First-principles data

Formula & Symmetry & Functional & Result \\
\hline
PbZnSSe & P-6m2 & rev-vdW-DF2 & unit cell volume 236.5 Å³; number of atoms in the cell 8 \\
MgGeO3 ilmenite & - & DFT (PBE) & conventional cell volume (hexagonal axes) 308.2 Å³; number of formula units Z 6; volume per atom 10.27 Å³ \\
TiSn2S5Se & P3m1 & PBE+D3(BJ) & unit-cell volume 195.2 Å³; number of atoms in the cell 9 \\
francium cobalt manganese sulfide Fr2CoMnS4 & Fddd & r2SCAN+rVV10 & cell volume (Z = 8) 1883 Å³ \\